Computed values

crystal  space group  theory  average QTAIM atomic volume of Fe [Å³]  average QTAIM atomic volume of Co [Å³]  average QTAIM atomic volume of Zn [Å³]  average QTAIM atomic volume of B [Å³]
FeCo5Zn2B2  P4/mbm  DFT-r2SCAN  10.9  11.0  10.7  7.5